{"compound": "Ge₇Si", "space_group": "P4̄3m", "method": "MACE-MPA-0 (machine-learned potential)", "cell volume V [Å³]": 183.1, "number of formula units Z": 1}
{"compound": "Cr₅GaSi₂", "space_group": "I4/mcm", "method": "r²SCAN", "unit cell volume [Å³]": 416.0, "number of formula units Z": 4}
{"compound": "V₃W₂", "space_group": "R3̄m", "method": "GGA-PBEsol", "unit cell volume (hexagonal axes) [Å³]": 209.9, "number of formula units Z": 3, "volume per atom [Å³]": 13.99}
{"compound": "VO", "space_group": "P4/nmm", "method": "GGA-PBEsol", "unit cell volume (Z = 2) [Å³]": 34.79}
{"compound": "CuSnBi", "space_group": "R3̄m", "method": "SevenNet-l3i5 (machine-learned potential)", "volume of the unit cell (hexagonal axes, Z = 6) [Å³]": 450.3, "volume per atom [Å³]": 25.02}
{"compound": "MgGa", "space_group": "C2/m", "method": "BEEF-vdW", "unit cell volume [Å³]": 159.3, "number of formula units Z": 4}
{"compound": "LiCaFeAs₂", "space_group": "P4/nmm", "method": "GGA-PBEsol", "unit cell volume (Z = 2) [Å³]": 167.6}
{"compound": "ordered AlP₀.₈As₀.₂", "space_group": "I4̄m2", "method": "LAK", "conventional cell volume [Å³]": 425.7, "number of atoms in the cell": 20, "volume per atom [Å³]": 21.29}
{"compound": "CdHg4SeS2Te2", "space_group": "Cm", "method": "GGA-PBEsol", "unit cell volume [Å³]": 586.9, "number of formula units Z": 2, "volume per atom [Å³]": 29.34}
{"compound": "LiNiCoF₆", "space_group": "P4₂nm", "method": "r2SCAN+U", "unit-cell volume (Z = 2) [Å³]": 191.3}
{"compound": "C₂₈H₂₄HgN₂O₂S₂", "space_group": "P1̄", "method": "r2SCAN+rVV10", "unit cell volume (59 atoms) [Å³]": 605.3}
{"compound": "GaBPSb", "space_group": "P3m1", "method": "PET-OMAD-S (machine-learned potential)", "unit cell volume [Å³]": 75.57, "number of atoms in the cell": 4}
{"compound": "Nb3WO8", "space_group": "Pm-3m", "method": "SevenNet-l3i5 (machine-learned potential)", "volume of the unit cell (Z = 1) [Å³]": 128.8}
{"compound": "L10 NiPt", "space_group": "P4/mmm", "method": "GGA-PBE", "unit cell volume (2 atoms) [Å³]": 26.84, "volume per atom [Å³]": 13.42}
{"compound": "Pb₄SnTe₅", "space_group": "I4/mmm", "method": "HSE", "unit cell volume (Z = 2) [Å³]": 682.8}
{"compound": "NaBC", "space_group": "P6₃/mmc", "method": "r²SCAN", "unit cell volume [Å³]": 56.70, "number of formula units Z": 2}
{"compound": "NbW₄", "space_group": "R3̄m", "method": "r²SCAN", "unit cell volume (hexagonal axes, Z = 3) [Å³]": 243.5}
{"compound": "Bi₄Sb₃AsSe₆Te₆", "space_group": "Pm", "method": "PBE+D3(BJ)", "cell volume [Å³]": 584.6, "number of formula units Z": 1}
{"compound": "Ca₃Ga₄Si₂", "space_group": "C2/m", "method": "GGA-PBEsol", "unit cell volume [Å³]": 389.4, "number of atoms in the cell": 18}
{"compound": "Mg11CdO12", "space_group": "P4/mmm", "method": "HSE", "cell volume V (Z = 1) [Å³]": 233.0}
{"compound": "CsCl-type ScAg", "method": "r²SCAN", "cell volume [Å³]": 39.89, "number of atoms in the cell": 2}
{"compound": "LiRuF₆", "space_group": "R3̄", "method": "GGA-PBEsol", "cell volume V (hexagonal axes, 24 atoms) [Å³]": 318.2}
{"compound": "beta-CdP2", "space_group": "P43212", "method": "BLYP", "volume of the unit cell (Z = 8) [Å³]": 610.3, "volume per atom [Å³]": 25.43}
{"compound": "Mg₂SnSiO₆", "space_group": "C2/m", "method": "r²SCAN", "unit cell volume [Å³]": 189.6, "number of formula units Z": 2, "volume per atom [Å³]": 9.482}